Formula & Symmetry & System & Functional & Remark & Result \\
\hline
Sc5Pt4Cu & P4/mmm & - & DFT (r2SCAN) & - & width of the hyperbolic frequency range 0.00 eV; avg. Im ε$_{inter}$ for λ from 800 to 2500 nm 28 \\
w-aluminum nitride & - & (Li$_{Al}$–Ga$_{Al}$) defect complex & hybrid DFT (HSE06) & - & binding energy (positive means attraction) for (Ga$_{Al}$–Li$_{Al}$)$^{1+}$ from Ga$_{Al}^{0}$ + Li$_{Al}^{1+}$ 0.00 eV; binding energy (positive means attraction) for (Ga$_{Al}$–Li$_{Al}$)$^{0}$ from Ga$_{Al}^{0}$ + Li$_{Al}^{0}$ 0.02 eV; binding energy (positive means attraction) for (Ga$_{Al}$–Li$_{Al}$)$^{1-}$ from Ga$_{Al}^{0}$ + Li$_{Al}^{1-}$ 0.00 eV; binding energy (positive means attraction) for (Ga$_{Al}$–Li$_{Al}$)$^{2-}$ from Ga$_{Al}^{0}$ + Li$_{Al}^{2-}$ -0.01 eV \\
Sn$_{3}$Pt$_{4}$Ba$_{2}$Ge & P$\bar{4}$m2 & - & DFT (r2SCAN) & - & volume per atom 23.5 A^3/atom \\
gallium arsenide (GaAs) & P4$_{2}$/mnm & hole carriers & r²SCAN + spin-orbit coupling & The undoped crystal's own electrons and holes change the coefficient by 10 μV/K or more up to 10¹⁸ per cm³ at 900 K, and the second set's often at heavier doping and lower temperature too. Those values hang on the gap, and on giving electrons and holes the same relaxation time. r2SCAN usually makes a gap too narrow. HSE06 gives these bands a gap of 1.24 eV & maximum power factor per unit relaxation time (PF/τ) at 300 K 5.0 ×10¹⁰ W/(m K² s); maximum power factor per unit relaxation time (PF/τ) at 600 K 19 ×10¹⁰ W/(m K² s); maximum power factor per unit relaxation time (PF/τ) at 900 K 41 ×10¹⁰ W/(m K² s) \\